First-principles data

Formula	Symmetry	Functional	Remark	Result
GeSi<sub>2</sub>N<sub>4</sub>	Cc, No. 9	PBE	-	conventional cell volume (28 atoms) 289.6 Å³
CoMn<sub>3</sub>W<sub>2</sub>	R-3m, No. 166	SevenNet-0 (machine-learned potential)	-	conventional cell volume (hexagonal axes) 224.9 Å³; number of atoms in the cell 18; volume per atom 12.49 Å³
AgAlCu<sub>6</sub>	Cmmm, No. 65	EAM (force field)	doubtful: it relaxed to a cell whose proportions differ from the given one's by over 8%	conventional cell volume 214.3 Å³; number of atoms in the cell 16
NbTa<sub>2</sub>Ti<sub>2</sub>B<sub>6</sub>	Cmmm, No. 65	r2SCAN	-	conventional cell volume (Z = 2) 228.4 Å³